DFT results

Task: estimate the optB88-vdW result for BiSF [P63mc, hexagonal].
Answer: elastic tensor component C33 60.84 GPa, elastic tensor component C44 10.31 GPa and Poisson's ratio (Voigt–Reuss–Hill average) 0.367

Task: estimate the r2SCAN+rVV10 result for C5H6Cl2HgI2N2 [P-1].
Answer: electron mass 3° off the [01−1] direction 0.76 m0, electron mass 11° off the [111] direction 3.0 m0 and electron effective mass at 17° from the normal to the bc plane 7.0 m0

Q: What does r2SCAN give for Y6As5S [C2/m, monoclinic]?
A: The bulk modulus B is 84 GPa.

Task: estimate the r2SCAN result for the (11-20) surface of Li2BaSrSb2 [P-3m1] (7.2 Å film).
Answer: surface electron affinity χ 2.54 eV

Task: estimate the r2SCAN result for HfFe5 [F-43m, cubic].
Answer: bulk modulus B 166 GPa

Q: What does r2SCAN give for LaPd6Zn [P4/mmm, tetragonal]?
A: The C_abs/V of a small sphere in water (400–700 nm) is 13 μm²/μm³ and the C_abs/V of a small sphere in water (700–1350 nm) is 5.1 μm²/μm³.

Q: What does Boltzmann equation in the hybrid HSE06 give for Li2HfWO6 [R3, rhombohedral]?
A: The coherence fraction κC/κL at 300 K (HSE06, BTE) is 10.43 %, the ratio of largest to smallest principal lattice thermal conductivity at 300 K from the phonon Boltzmann equation at the HSE06 level is 1.27, the LTC in the most thermally resistive direction at 300 K from the phonon Boltzmann equation at the HSE06 level is 3.92 W/m-K, the mean phonon Γ/ω (HSE06, 300 K) is 3.7 % and the average lattice thermal conductivity at 300 K (HSE06) is 4.27 W/m-K.

Task: estimate the BEEF-vdW result for Sb_Te in Mg3Se2Te [Cc, monoclinic] (1 in 8).
Answer: net spin magnetic moment per cell 1 μ_B and max. atomic spin moment ms 0.245 μ_B

Q: What does r2SCAN give for KPdZrF7 [Pnna, orthorhombic] (at 300 K)?
A: The cubic-to-harmonic force ratio in percent at classical thermal displacements is 20, the percentage of the inverse lifetime of heat-carrying phonons due to four-phonon collisions is 29 and the coherence contribution to lattice thermal conductivity in percent is 53.

Task: estimate the r2SCAN with spin–orbit coupling result for ZrP2 [Pnma, orthorhombic] (remark: The undoped crystal's own electrons and holes change the coefficient by 10 μV/K or more up to 10²¹ per cm³ at 300 K, up to 10²¹ at 600 K and up to 10²¹ at 900 K, and the second set's often at heavier doping and lower temperature too. Those values, of which some even have their sign reversed, hang on the overlap, and on giving electrons and holes the same relaxation time. r2SCAN can close a real gap. HSE06 gives these bands no gap).
Answer: undoped Seebeck coefficient at 600 K in the density-of-states scattering model 9 uV/K and undoped Seebeck coefficient at 900 K in the density-of-states scattering model 12 uV/K

Q: What does r2SCAN give for a (111)-oriented Mn2TaAl surface [Fm-3m, cubic] (Ta termination above Mn)?
A: The E_vac − EF is 3.63 eV.

Q: What does r2SCAN give for Y3Ge2S [Immm, orthorhombic]?
A: The reflectivity for light of wavelength 450 nm is 30 %, the reflectivity for light of wavelength 550 nm is 34 %, the reflectivity for light of wavelength 633 nm is 39 % and the reflectivity for light of wavelength 650 nm is 40 %.

Task: estimate the r2SCAN result for NiSi [Pmmn, orthorhombic].
Answer: phonon energy at which the cumulative resistivity at 77 K reaches 50% of its total 15 meV

Q: What does rev-vdW-DF2 give for CrNi3Zn2 [P4/mmm, tetragonal] (on the lattice of MoNi3Zn2)?
A: The average DOS within approximately ±0.2 eV of the Fermi level is 0.766 states/eV per atom.

Task: estimate the r2SCAN result for TiCuAgZn [F-43m].
Answer: density of states at the Fermi level 0.44 per eV per atom

Q: What does r2SCAN give for Ti2FeCoSb2 [P-4m2, tetragonal]?
A: The bulk modulus B is 129 GPa.

Q: What does r2SCAN with HSE06 band edges give for a vanadium-on-tungsten substitution in RbLaW2O8 [C2/m, monoclinic] (site 4i at 0.3 0 0.07)?
A: The unpaired electron number in the q = +2 state is 1, the unpaired electron number in the q = +1 state is 0.00, the unpaired electron number in the q = -1 state is 0.00 and the unpaired electron number in the q = -2 state is 1.

Q: What does r2SCAN give for Y4IrZn3 [P4/mmm, tetragonal]?
A: The Re εr at 633 nm wavelength is -3.3 and the imaginary dielectric function ε2(633 nm) is 15.

Task: estimate the r2SCAN result for Ti4NbNi [P4/mmm, tetragonal].
Answer: abs(CQ) for Ni 4.48 MHz and highest-frequency Ni NQR line 2.24 MHz

Task: estimate the r2SCAN result for Nb5Cr4Ru [P4/mmm, tetragonal].
Answer: Drude plasma energy ħΩ_p 5.23 eV, RMS Fermi velocity 4.90 ×10⁵ m/s, ρ·λ 9.77 ×10⁻¹⁶ Ω m², min. plasma freq. 4.31 eV, maximum plasma frequency 5.63 eV and ρλ along the most favorable axis 8.26 ×10⁻¹⁶ Ω m²

Q: What does HSE06 give for Mg_Ta in MgTa2O6 [P42/mnm, tetragonal]?
A: The E(2-/3-) - E_VBM is 0.72 eV and the E_CBM - E(2-/3-) is 3.68 eV.

Task: estimate the r2SCAN result for Li4NH [I41/a].
Answer: DOS effective mass md* of the conduction band 0.52 m0, effective density of states in the conduction band at 300 K 9.4e+18 cm^-3, energy offset of the second conduction band from the first 1.79 eV, effective hole mass 3.1 m0, hole density-of-states effective mass 10 m0 and effective valence band density of states (300 K) 8.2e+20 cm^-3

Q: What does r2SCAN give for Cs3RbCd2Sn2 [Pm, monoclinic]?
A: The energy above the ground-state hull is 2 meV atom⁻¹, the cohesive energy is 1.73 eV per atom, the mass per unit volume is 4.30 g cm⁻³ and the SOC-corrected formation energy is -0.295 eV per atom.

Task: estimate the SevenNet-l3i5 (machine-learned potential) result for Hf2TiSnTe6S2 [P2/m] (remark: doubtful: it includes the strain energy of another functional's geometry).
Answer: enthalpy of formation -0.76 eV per atom

Task: estimate the HSE06 with spin–orbit coupling result for the interface of Ge with AlxGa1−xAs (x = 0.8125), (110) orientation, at the in-plane lattice constant of GaAs (remark: this method failed a lab check: barrier for electrons).
Answer: conduction band offset Ec(second layer) − Ec(first layer) 0.118 eV

Task: estimate the BEEF-vdW result for RuIr7 [Fm-3m, cubic].
Answer: wavenumber of the lowest-lying optical phonon at the Brillouin zone centre (negative if imaginary) 103.6 cm⁻¹

Task: estimate the r2SCAN result for Sc3Cu2Zn4 [C2/m, monoclinic].
Answer: bulk modulus B 92 GPa

Task: estimate the r2SCAN result for TiPd9Cu2 [P4/mmm, tetragonal].
Answer: nearest-neighbour bond length d(Pd–Cu) 2.69 Å, shortest Pd–Pd distance 2.72 Å and nearest-neighbour bond length d(Ti–Pd) 2.72 Å

Task: estimate the optB88-vdW result for Sn3CSi2 [Imm2, orthorhombic].
Answer: enthalpy of formation 0.43 eV per atom

Q: What does r2SCAN give for Ba2Ga7Ge [P-4m2]?
A: The ε2^inter(0.5 eV) is 39, the ε2^inter(0.75 eV) is 28, the ε2^inter(1 eV) is 26, the ε2^inter(1.25 eV) is 27, the ε2^inter(1.5 eV) is 29 and the ε2^inter(2 eV) is 24.

Q: What does r2SCAN+rVV10 give for α-W (111) on a WSi2 (110) substrate?
A: The W_sep is 4.69 J/m², the d_min (film–substrate) is 2.37 Å and the work function difference (film minus the substrate) is -0.0939 eV.

Task: estimate the r2SCAN+rVV10 result for Mg2Si (111) on a PbSe (111) substrate.
Answer: W_sep 0.86 J/m² and d_min (film–substrate) 2.64 Å